{"formula": "ZnCoF4", "sg": "P2_1/c, monoclinic", "xc": "r2SCAN+U", "net spin moment [Bohr magnetons per atom]": 0.00}
{"formula": "EuOs4B4", "sg": "P4_2/n, tetragonal", "xc": "DFT (r2SCAN)", "net spin moment [Bohr magnetons per atom]": 0.64}
{"formula": "CeVO3", "sg": "P2_1/c, monoclinic", "xc": "r2SCAN+U", "net spin moment [Bohr magnetons per atom]": 0.20}
{"formula": "Fe2Rh4InAl", "sg": "P4/mmm, tetragonal", "xc": "DFT (r2SCAN)", "net spin moment [Bohr magnetons per atom]": 1.12}
{"formula": "Cr4SnS8", "sg": "F-43m", "case": "spins up-up-down-down", "xc": "DFT (PBEsol)", "net spin moment [Bohr magnetons per atom]": 0.00}
{"formula": "Hf6C", "sg": "R-3, rhombohedral", "xc": "DFT (r2SCAN)", "net spin moment [Bohr magnetons per atom]": 0.00}
{"formula": "BiCrCl6", "sg": "C2", "case": "spins up-up-down", "xc": "rVV10", "net spin moment [Bohr magnetons per atom]": 0.12}
{"formula": "Pm2Zr2O7", "sg": "Fd-3m, cubic", "xc": "DFT (r2SCAN)", "remark": "4f moments left out", "net spin moment [Bohr magnetons per atom]": 0.00}